Computed values

According to DFT (r2SCAN), ScNiRuZn [F-43m] has an average Sc Bader charge of 1.50 e, an average Ni Bader charge of -0.56 e, an average Ru Bader charge of -1.01 e and an average Zn Bader charge of 0.08 e.